Calculated properties

r²SCAN+rVV10 with HSE06 band edges predicts that P-3m1 Zr5Te6(11-20) on Pm-3m Ca3BiN(110) (remark: this method failed a lab check: a barrier's change between two metals on one substrate) has an electron Schottky barrier of 0.827 eV.

r²SCAN+rVV10 with HSE06 band edges predicts that Fm-3m LaSb(100) on C2/c YNbO4(010) (remark: this method failed a lab check: a barrier's change between two metals on one substrate) has an electron Schottky barrier of 0.53 eV and a hole Schottky barrier of 4.66 eV.